Simulation summary

Compound  Space group  Method  Result
CrV3O9  P6_3/mmc, No. 194  r2SCAN  total spin moment per formula unit 0.00 μB
Ba4Ta2S9  Imm2, No. 44  r2SCAN  magnetic moment per formula unit 0.00 μB